Computed values

With r²SCAN, we obtain for monoclinic Y2In2Al (space group C2/m) an intraband plasma frequency of 2.92 eV, a v_F,rms of 3.64 ×10⁵ m/s, a ρλ of 22.4 ×10⁻¹⁶ Ω m², a min. plasma freq. of 2.51 eV, a maximum plasma energy ħω_p of 3.38 eV and a ρ × λ (best axis) of 16.7 ×10⁻¹⁶ Ω m². With r²SCAN, we obtain for tetragonal Ca3YZn4 (space group P4/mmm) an intraband plasma frequency of 4.74 eV, a v_F,rms of 5.85 ×10⁵ m/s, a ρλ of 13.4 ×10⁻¹⁶ Ω m², a min. plasma freq. of 3.72 eV, a maximum plasma energy ħω_p of 5.17 eV and a ρ × λ (best axis) of 11.8 ×10⁻¹⁶ Ω m².